Computed values

Calculations on Au2 Br1 I1 K4 in P2/m with r2SCAN+rVV10 yield a principal component of the electric field gradient at the iodine site of 2.15 ×10²¹ V/m², an I quadrupolar asymmetry parameter ηQ of 0.98, an abs(CQ) for I of 35.8 MHz, a highest pure quadrupole resonance frequency of iodine of 9.51 MHz, a principal component of the electric field gradient at the bromine site of 1.48 ×10²¹ V/m² and a Br quadrupolar asymmetry parameter ηQ of 0.96.
With r2SCAN, we obtain for Ba1 Ga1 Si1 Zn2 in I4mm a Fermi-level DOS projected onto Ba 5d orbitals (per eV per Ba atom) of 0.39, a Fermi-level DOS projected onto Zn 3d orbitals (per eV per Zn atom) of 0.013, a Fermi-level DOS projected onto Ga 4s orbitals (per eV per Ga atom) of 0.024, a Fermi-level DOS projected onto Ga 4p orbitals (per eV per Ga atom) of 0.53 and a Fermi-level DOS projected onto Si 3p orbitals (per eV per Si atom) of 0.33.
Calculations on NaPSe4 in Ama2 with r2SCAN+rVV10 shifted to the HSE06 gap yield a clamped-ion dielectric permittivity ε(∞) of 22.6, a long-wavelength birefringence of 4.988, a Δn at 589 nm of 2.291, a threshold energy for direct absorption of 1 per micrometer of 0.86 eV and a calculated excess of the optical onset over the energy gap of 0.06 eV.
With r2SCAN+U, we obtain for LiUBrF4 in C2/m a nearest-neighbour bond length d(Li–F) of 1.83 angstrom, a nearest-neighbour bond length d(U–F) of 2.12 angstrom and a nearest-neighbour bond length d(U–Br) of 2.93 angstrom.
With r2SCAN, we obtain for Ge1 La1 Rh6 Sb3 in P-6m2 a La 5d orbital occupancy per atom of 2.3, a barycentre of the filled part of the La 5d band referenced to the Fermi energy of -3.18 eV, a La 4f orbital occupancy per atom of 0.2, a barycentre of the filled part of the La 4f band referenced to the Fermi energy of -2.07 eV, a Rh 4d orbital occupancy per atom of 8.4 and a barycentre of the filled part of the Rh 4d band referenced to the Fermi energy of -2.69 eV.
Calculations on conduction-band electrons in Ba2 Cu1 F1 O2 in R-3m with r2SCAN+SOC yield a thermoelectric power at 900 K and a carrier density of 1e+18 cm⁻³ of -770 μV K⁻¹, a thermoelectric power at 900 K and a carrier density of 1e+19 cm⁻³ of -572 μV K⁻¹, a thermoelectric power at 900 K and a carrier density of 1e+20 cm⁻³ of -374 μV K⁻¹ and a thermoelectric power at 900 K and a carrier density of 1e+21 cm⁻³ of -184 μV K⁻¹.
Calculations on Te on As's site in RhAs2 in P21/c (site 4e at 0.34 0.63 0.13) with r2SCAN with HSE06 band edges (remark: further charges may be stable) yield a (0/+1) donor level above the valence band of 0.71 eV and a (0/+1) donor level below the conduction band of 0.01 eV.
With r2SCAN+DMFT on the frontier bands at 600 K with U = 4.2 eV and J = 0.5 eV, paramagnetic, we obtain for Ba1 O3 V1 in Pm-3m (u: 4.2, j: 0.5, bands: r2scan, kelvin: 600) an Eg from paramagnetic frontier-band DMFT of 0.0 eV and a paramagnetic-state persistent on-site moment (one Cartesian component) from dynamical mean-field theory on the frontier bands of 0.4 Bohr magnetons.
With r2SCAN, we obtain for Ba3 Ge13 Sr4 in P3 an average volume per atom of 27.1 Å3/atom.
With r2SCAN shifted to the HSE06 gap, we obtain for ZnCm2TiO6 in P21/c a n (λ = 589 nm, E at 16° to c) of 2.24, a n (λ = 589 nm, E at 19° to a) of 2.27 and a b-axis refractive index at 589 nm of 2.27.
Calculations on Ni1 Pt5 Ti1 in P4/mmm with PBEsol yield a lowest zone-center optical phonon frequency (negative if imaginary) of 76.25 cm^-1.
Calculations on La2 Sc3 Sn4 in P21/c with r2SCAN yield a Fermi-level DOS projected onto La 5d orbitals (per eV per La atom) of 0.65, a Fermi-level DOS projected onto La 4f orbitals (per eV per La atom) of 0.077, a Fermi-level DOS projected onto Sc 3d orbitals (per eV per Sc atom) of 0.83, a Fermi-level DOS projected onto Sn 5s orbitals (per eV per Sn atom) of 0.015 and a Fermi-level DOS projected onto Sn 5p orbitals (per eV per Sn atom) of 0.27.
With HSE06, we obtain for Be5 Cd1 Se6 in P-4m2 an average volume per atom of 18.7 Å3/atom.
With PBEsol, we obtain for Co3 Ga1 in Fm-3m a ρ(300 K) of 8.4 micro-ohm cm.
With r2SCAN, we obtain for the (010) surface of TiMoN2 in Pmmn (ending in half a plane of N over TiMo) a workfunction of 5.75 eV.
With BEEF-vdW, we obtain for Mn2Ni3 in C2/m a net spin moment of 0.04 Bohr magnetons per atom.